Compound & Space group & Theory & Result \\
\hline
rhombohedral ZrHCl & No. 166 & r²SCAN+rVV10 & volume of the unit cell (hexagonal axes, 18 atoms) 273.2 Å³; volume per atom 15.18 Å³ \\
HfNb2TiSi8 & Amm2 & PW91 & unit cell volume 370.2 Å³; number of formula units Z 2; volume per atom 15.42 Å³ \\
LiIrIn4 & Cmme & DFT-r2SCAN & unit cell volume (24 atoms) 520.3 Å³; volume per atom 21.68 Å³ \\
HoNiSb & F-43m & rVV10 & unit cell volume 259.7 Å³; number of formula units Z 4; volume per atom 21.64 Å³ \\
CdP2 & P43212 & r²SCAN+rVV10 & cell volume (12 atoms) 241.4 Å³ \\
orthorhombic Al2Ga2B3P7 & No. 44 & DFT-PBEsol & unit cell volume (28 atoms) 452.0 Å³ \\
hexagonal Ir2B (iridium boride) & No. 194 & DFT (LDA) & unit cell volume (6 atoms) 69.00 Å³; volume per atom 11.50 Å³ \\
orthorhombic boron nitride (BN) & No. 42 & r²SCAN+rVV10 & unit cell volume (8 atoms) 71.31 Å³; volume per atom 8.913 Å³ \\
trigonal Ba3CaSn2O6 (barium calcium tin oxide) & No. 164 & DFT-r2SCAN & unit-cell volume 229.0 Å³; number of formula units Z 1 \\
Tl2MnSe4 & I-4 & DFT-r2SCAN & volume of the unit cell 409.5 Å³; number of atoms in the cell 14 \\
tetragonal lutetium nickel borocarbide (LuNi2B2C) & No. 139 & DFT-PBE & conventional cell volume 127.2 Å³; number of formula units Z 2 \\
trigonal La2GeI2 & No. 164 & r²SCAN+rVV10 & conventional cell volume (Z = 1) 188.4 Å³; volume per atom 37.67 Å³ \\
orthorhombic strontium zirconium trioxide (SrZrO3) & No. 63 & rigid-ion Morse (force field) & unit-cell volume (40 atoms) 563.0 Å³; volume per atom 14.08 Å³ \\
FrZnNiF6 & Imma & r²SCAN+U & unit cell volume (Z = 4) 542.2 Å³ \\
tetragonal Ba2LaTaO6 (barium lanthanum tantalum oxide) & No. 123 & DFT-PBE & volume of the conventional unit cell 170.1 Å³; number of atoms in the cell 10 \\
tetragonal SrHg2Sn2 intermetallic & No. 139 & PET-OMAD-S (machine-learned potential) & unit cell volume 275.7 Å³; number of formula units Z 2 \\